copper niobate (CuNb₂O₆) (C2)
functional: r2SCAN+U
other spins edge below the valence band top: 0.31 eV
other spins edge above the conduction band bottom: 1.03 eV

ZnV₂O₉P₂ (Pnma)
functional: r2SCAN+U
other spins edge below the valence band top: 2.06 eV
other spins edge above the conduction band bottom: 1.28 eV